Computed values

| Crystal | Symmetry | Method | Remark | Net moment [μB/formula unit] |
|---|---|---|---|---|
| W2Zn2SrBa3O12 | R3m | r2SCAN | - | 0.00 |
| Sn4TeS3 | Pm | optB86b-vdW | - | 0.00 |
| MnCrTi | Amm2 | r2SCAN | - | 0.00 |
| Fe2Mg | P6_3/mmc | HSE12 | - | 5.36 |
| Ba3PuZr2O9 | P-3m1 | r2SCAN | - | 0.00 |
| InCsO2 | Pna2_1 | r2SCAN | - | 0.00 |
| MoWB2 | Amm2 | r2SCAN | - | 0.00 |
| CuF4 | Fdd2 | r²SCAN+rVV10 | - | 0.00 |
| beta-KSiH3 | - | HSE06 | - | 0.00 |
| MnNi2 | P-3m1 | PBEsol+SOC | not the ground state | 3.24 |
| Ni5Pd4Fe2 | C2/m | optPBE-vdW | another spin order may be lower | 10.15 |
| RuO2H | Pmn2_1 | r2SCAN | - | 1.0 |
| GaInLi2S4 | I-4 | HSEsol | - | 0.00 |
| La2O2S | I4/mmm | PBE | - | 0.00 |
| PtIrBaO6 | P312 | M06-SX | other calculations of this phase find no net moment | 3.00 |
| Al2MgLi3 | I4_1/amd | r²SCAN+rVV10 | - | 0.00 |